DFT results

With r2SCAN + SOC, we obtain for Ta₅Mo₄Fe (space group P4/mmm) an orbital moments (spins along c, Fe) of 0.077 μB and an orbital moments (spins along a, Fe) of 0.070 μB. With r2SCAN + SOC, we obtain for Sr₃Mn₂TaO₉ (space group P-3m1) an orbital moments (spins along [0.50 1 0.52], Mn) of -0.024 μB and an orbital moments (spins along [0.50 1 −0.96], Mn) of -0.012 μB. With r2SCAN + SOC, we obtain for Hf3Co2RhGa3 (space group P-62m) an orbital moments (spins along c, Co) of 0.050 μB and an orbital moments (spins along a, Co) of 0.057 μB. Calculations on YIr₂O₆ (space group P-31m) with r2SCAN + SOC yield an orbital moments (spins along c, Ir) of 0.158 μB and an orbital moments (spins along [1 −1 0], Ir) of 0.211 μB. Calculations on NiIrB (space group Fdd2) with r2SCAN + SOC yield an orbital moments (spins along c, Ni) of 0.019 μB. Calculations on Ti₃MnAl₂ (space group Cmmm) with r2SCAN + SOC yield an orbital moments (spins along a, Mn) of 0.001 μB and an orbital moments (spins along c, Mn) of 0.004 μB. Calculations on Sc₄FeGa₁₂ (space group Im-3m) with r2SCAN + SOC yield an orbital moments (spins along a, Sc) of -0.002 μB and an orbital moments (spins along a, Fe) of 0.052 μB. Calculations on CrMnCoGa (space group Imm2) with r2SCAN + SOC yield an orbital moments (spins along b, Co) of 0.044 μB and an orbital moments (spins along a, Co) of 0.050 μB. Calculations on Sc₅Co₄Ni (space group P4/mmm) with r2SCAN + SOC yield an orbital moments (spins along c, Ni) of 0.008 μB and an orbital moments (spins along a, Ni) of 0.015 μB. Calculations on WMn₃B₄ (space group Pm) with r2SCAN + SOC yield an orbital moments (spins along b, W) of -0.003 μB. Calculations on BaRhAsO6 (space group P312) with r2SCAN + SOC yield an orbital moments (spins along [−0.02 0 1], O) of 0.005 μB. Calculations on CuV₄S₈ (space group F-43m) with r2SCAN + SOC yield an orbital moments (spins along a, Cu) of 0.014 μB and an orbital moments (spins along a, V) of -0.020 μB. Calculations on YCrBr6 (space group C2) with r2SCAN + SOC yield an orbital moments (spins along b, Cr) of 0.016 μB. With r2SCAN + SOC, we obtain for RbGeVBr₆ (space group P312) an orbital moments (spins along c, V) of -0.062 μB, an orbital moments (spins along [1 −1 0], V) of -0.059 μB and an orbital moments (spins along [1 −1 0], Br) of 0.005 μB. With r2SCAN + SOC, we obtain for Cr₆MnFe (space group P4/mmm) an orbital moments (spins along c, Fe) of 0.031 μB and an orbital moments (spins along a, Fe) of 0.032 μB. With r2SCAN + SOC, we obtain for MnPd₄Au₃ (space group I4/mmm) an orbital moments (spins along c, Pd) of 0.006 μB.